Q: What does r²SCAN+U give for FeHPO$_{3}$ in P2$_{1}$?
A: The net magnetic moment is 0.00 μB per formula unit.

Task: estimate the hybrid DFT (HSE06) result for Cs$_{6}$MgGe$_{6}$Si$_{2}$ in Pbca.
Answer: net magnetic moment 0.00 μB per formula unit

Q: What does DFT-PBE give for Co2FeS4 in Fd-3m?
A: The net magnetic moment is 0.00 μB per formula unit.

Q: What does HSEsol give for SiC in Pbam?
A: The net magnetic moment is 0.00 μB per formula unit.

Task: estimate the DFT (r2SCAN) result for Cu2O3 in Fdd2.
Answer: net magnetic moment 0.00 μB per formula unit

Task: estimate the DFT (r2SCAN) result for CaIn$_{2}$Te$_{4}$ in I-4.
Answer: net magnetic moment 0.00 μB per formula unit

Task: estimate the r²SCAN+rVV10 result for KFe(CN)$_{3}$ in Fm-3m.
Answer: net magnetic moment 0.00 μB per formula unit

Task: estimate the DFT (r2SCAN) result for NaZnGe in Imm2.
Answer: net magnetic moment 0.00 μB per formula unit

Task: estimate the DFT (r2SCAN) result for Na$_{5}$HgF$_{8}$ in I-4.
Answer: net magnetic moment 0.00 μB per formula unit

Task: estimate the DFT (r2SCAN) result for SrNiC in I4/mmm.
Answer: net magnetic moment 0.00 μB per formula unit

Task: estimate the r²SCAN+rVV10 result for LiInSe2 in Pna21.
Answer: net magnetic moment 0.00 μB per formula unit

Task: estimate the DFT (r2SCAN) result for CaMn$_{4}$BiO$_{7}$ in C2.
Answer: net magnetic moment 0.01 μB per formula unit

Task: estimate the DFT (r2SCAN) result for CaRu$_{2}$O$_{6}$ in Pnma.
Answer: net magnetic moment 0.00 μB per formula unit

Q: What does DFT (r2SCAN) give for Zr$_{2}$CuPdAl$_{2}$ in C2/m (remark: doubtful: two programs disagree under PBEsol; another spin order may be lower)?
A: The net magnetic moment is 2.06 μB per formula unit.

Q: What does DFT (r2SCAN) give for Fe$_{2}$Bi$_{2}$Pb$_{4}$O$_{13}$ in Imm2 (remark: another spin order may be lower)?
A: The net magnetic moment is 8.00 μB per formula unit.

Task: estimate the DFT (r2SCAN) result for Fe2RhAl4 in P2/m.
Answer: net magnetic moment 0.00 μB per formula unit

Q: What does r²SCAN+rVV10 give for Ca4Hf5N8 in P-3m1?
A: The net magnetic moment is 0.00 μB per formula unit.

Q: What does r²SCAN+rVV10 give for TaFe2As3 in P21/m?
A: The net magnetic moment is 0.00 μB per formula unit.

Q: What does HSE06+D3 give for Li5SrMgBi2Sb in R3m?
A: The net magnetic moment is 0.00 μB per formula unit.

Task: estimate the DFT-PBEsol result for Fe$_{3}$Co$_{4}$Pt in I4/mmm (remark: another spin order may be lower).
Answer: net magnetic moment 14.95 μB per formula unit

Q: What does DFT (r2SCAN) give for Sc6GeS5 in C2/m?
A: The net magnetic moment is 0.00 μB per formula unit.

Q: What does DFT (r2SCAN) give for Li$_{3}$SrGaSe$_{4}$ in Pnma?
A: The net magnetic moment is 0.00 μB per formula unit.

Task: estimate the DFT (r2SCAN) result for Sc2Zr in C2/m (remark: the magnetic order is undecided).
Answer: net magnetic moment 0.60 μB per formula unit

Task: estimate the DFT-PBE result for LuZr$_{2}$Mo$_{6}$ in P-3m1.
Answer: net magnetic moment 0.00 μB per formula unit

Task: estimate the DFT-PBE result for MgCo3Ni3Sn6 in Cmm2 (remark: another spin order may be lower).
Answer: net magnetic moment 1.30 μB per formula unit

Task: estimate the DFT (r2SCAN) result for ZrCu$_{2}$As$_{2}$ in P-3m1.
Answer: net magnetic moment 0.00 μB per formula unit

Task: estimate the DFT (r2SCAN) result for NiRh in P4/mmm.
Answer: net magnetic moment 1.87 μB per formula unit

Task: estimate the DFT (r2SCAN) result for ThH₂S in Pmmn.
Answer: net magnetic moment 0.00 μB per formula unit

Task: estimate the DFT (r2SCAN) result for FePd in I4$_{1}$/amd.
Answer: net magnetic moment 3.5 μB per formula unit

Q: What does hybrid DFT (HSE06) give for NiTa$_{2}$O$_{6}$ in P4$_{2}$/mnm (remark: other calculations of this phase find no net moment)?
A: The net magnetic moment is 2.00 μB per formula unit.

Q: What does r²SCAN+rVV10 give for TaCO$_{4}$ in Cmmm?
A: The net magnetic moment is 0.00 μB per formula unit.

Q: What does r²SCAN+rVV10 give for Sc$_{2}$WTe$_{5}$ in P1?
A: The net magnetic moment is 0.00 μB per formula unit.